{"formula": "NdOI", "sg": "No. 129", "xc": "MACE-MPA-0+D3(BJ) (machine-learned potential)", "unit cell volume (Z = 2) [Å³]": 147.5}
{"formula": "CaS₂O₆", "sg": "No. 146", "xc": "DFT (LDA)", "unit cell volume (hexagonal axes) [Å³]": 418.2, "number of atoms in the cell": 27, "volume per atom [Å³]": 15.49}
{"formula": "BiCuO₂", "sg": "No. 99", "xc": "DFT-PBEsol", "cell volume [Å³]": 55.60, "number of atoms in the cell": 4, "volume per atom [Å³]": 13.90}
{"formula": "LaOBr", "sg": "No. 129", "xc": "optB86b-vdW", "unit cell volume [Å³]": 126.8, "number of atoms in the cell": 6, "volume per atom [Å³]": 21.13}
{"formula": "ZnCd₂S₂Se", "sg": "No. 44", "xc": "PET-OMAD-S (machine-learned potential)", "cell volume [Å³]": 286.0, "number of formula units Z": 2, "volume per atom [Å³]": 23.84}
{"formula": "epsilon-InSe", "xc": "MACE-MPA-0+D3(BJ) (machine-learned potential)", "conventional cell volume (8 atoms) [Å³]": 241.5}
{"formula": "In₅P₂As₂Sb", "sg": "No. 119", "xc": "DFT-PBEsol", "volume of the unit cell [Å³]": 564.4, "number of atoms in the cell": 20}
{"formula": "V2SiO4", "sg": "Fd-3m", "xc": "DFT-r2SCAN", "cell volume V (56 atoms) [Å³]": 552.7}
{"formula": "Zr₂TaC₃", "sg": "No. 187", "xc": "DFT-PBEsol", "unit cell volume [Å³]": 170.7, "number of atoms in the cell": 12}
{"formula": "antifluorite Mg₂Si", "xc": "PET-OMAD-S (machine-learned potential)", "unit cell volume [Å³]": 252.7, "number of atoms in the cell": 12, "volume per atom [Å³]": 21.06}
{"formula": "Rh₄Sc₄Te₃S", "sg": "No. 215", "xc": "DFT-r2SCAN", "unit-cell volume [Å³]": 237.9, "number of formula units Z": 1}
{"formula": "MnYCsCl₆", "sg": "No. 163", "xc": "PET-OMat-S (machine-learned potential)", "unit cell volume (18 atoms) [Å³]": 628.1}
{"formula": "zinc-blende GaSb", "xc": "DFT-PBE", "volume of the unit cell [Å³]": 239.9, "number of formula units Z": 4}
{"formula": "H", "sg": "No. 65", "xc": "PET-OMAD-S+D3(BJ) (machine-learned potential)", "remark": "doubtful: it relaxed to a cell whose proportions differ from the given one's by over 8%", "unit cell volume (4 atoms) [Å³]": 57.32}
{"formula": "LaScB₆H₂₄", "sg": "No. 202", "xc": "r2SCANh", "unit cell volume [Å³]": 1340, "number of atoms in the cell": 128}
{"formula": "NiTe₂", "sg": "No. 166", "xc": "DFT (LDA)", "volume of the unit cell (hexagonal axes) [Å³]": 220.2, "number of formula units Z": 3, "volume per atom [Å³]": 24.47}